At the r2SCAN meta-GGA level, Sm2InGe2 (samarium indium germanide) (P4/mbm) shows a superconducting gap without 4f moments of 0.18 meV, a gap spread without 4f moments of 64 %, a London penetration depth without 4f moments of 70 nm, a coherence length without 4f moments of 400 nm, a Sommerfeld coefficient with phonon enhancement of 7.4 mJ/(K² mol of formula units) and a states of both spins at Fermi level of 0.41 per eV per atom.